First-principles data

* Pm-3m HfRu(110) on P63/mmc WSe2(0001): r2SCAN+rVV10 (remark: this method failed a lab check: work of separation) work of separation 1.16 J/m²
* Cu2MgMn4P6O24 (P1): r2SCAN+U bulk modulus 89 GPa